Computed values

Calculations on Zn2Si2AsP3 (C2) (temp. 300 K) with r²SCAN yield a cubic-to-harmonic force ratio in percent at classical thermal displacements of 15, a percent of heat-carrying phonon scattering due to four-phonon processes of 6 and a percent of lattice heat conduction due to interband phonon tunneling of 0.00.

Calculations on LuCuO2 (P63/mmc) (at 300 K) with r²SCAN yield a cubic-to-harmonic force ratio in percent at classical thermal displacements of 19, a percent of heat-carrying phonon scattering due to four-phonon processes of 11 and a percent of lattice heat conduction due to interband phonon tunneling of 1.

Calculations on La2N2Se (C2/c) (at 300 K) with r²SCAN yield a cubic-to-harmonic force ratio in percent at classical thermal displacements of 16, a percent of heat-carrying phonon scattering due to four-phonon processes of 9 and a percent of lattice heat conduction due to interband phonon tunneling of 5.

Calculations on SbTeI (C2/m) (temp. 300 K) with r2SCAN+rVV10 yield a cubic-to-harmonic force ratio in percent at classical thermal displacements of 19, a percent of heat-carrying phonon scattering due to four-phonon processes of 12 and a percent of lattice heat conduction due to interband phonon tunneling of 5.

With r²SCAN, we obtain for CaPO3 (P21/c) (temp. 300 K) a cubic-to-harmonic force ratio in percent at classical thermal displacements of 15, a percent of heat-carrying phonon scattering due to four-phonon processes of 11 and a percent of lattice heat conduction due to interband phonon tunneling of 7.

Calculations on Y6Al2SiS14 (P3) (temp. 600 K) with r²SCAN yield a cubic-to-harmonic force ratio in percent at classical thermal displacements of 23, a percent of heat-carrying phonon scattering due to four-phonon processes of 12 and a percent of lattice heat conduction due to interband phonon tunneling of 34.

With r²SCAN, we obtain for BaSrSiO4 (P212121) (temp. 600 K) a cubic-to-harmonic force ratio in percent at classical thermal displacements of 21, a percent of heat-carrying phonon scattering due to four-phonon processes of 14 and a percent of lattice heat conduction due to interband phonon tunneling of 43.

With r2SCAN+U, we obtain for inverse spinel CuFe2O4 (Imma) (at 600 K) a cubic-to-harmonic force ratio in percent at classical thermal displacements of 26, a percent of heat-carrying phonon scattering due to four-phonon processes of 12 and a percent of lattice heat conduction due to interband phonon tunneling of 10.

With r²SCAN, we obtain for calcium zirconium oxide (Ca2Zr7O16) (R-3) (temp. 600 K) a cubic-to-harmonic force ratio in percent at classical thermal displacements of 18, a percent of heat-carrying phonon scattering due to four-phonon processes of 11 and a percent of lattice heat conduction due to interband phonon tunneling of 37.

With r2SCAN+U, we obtain for yttrium nickel titanium oxide (Y2NiTiO6) (P21/c) (temp. 600 K) a cubic-to-harmonic force ratio in percent at classical thermal displacements of 20, a percent of heat-carrying phonon scattering due to four-phonon processes of 12 and a percent of lattice heat conduction due to interband phonon tunneling of 25.

Calculations on magnesium zinc molybdenum nitride (Mg2ZnMoN4) (I-42m) (temp. 600 K) with r²SCAN yield a cubic-to-harmonic force ratio in percent at classical thermal displacements of 21, a percent of heat-carrying phonon scattering due to four-phonon processes of 9 and a percent of lattice heat conduction due to interband phonon tunneling of 3.

With r²SCAN, we obtain for SrAlH5 (Pbcm) (at 600 K) a cubic-to-harmonic force ratio in percent at classical thermal displacements of 28, a percent of heat-carrying phonon scattering due to four-phonon processes of 16 and a percent of lattice heat conduction due to interband phonon tunneling of 25.